Calculated properties

ZrTiS₆ (Pm, no. 6), applied [010]–[001] shear of +1.8% by r²SCAN+D3(BJ) → lowest Γ-point phonon frequency excluding acoustic modes (imaginary reported as negative) 67.60 cm-1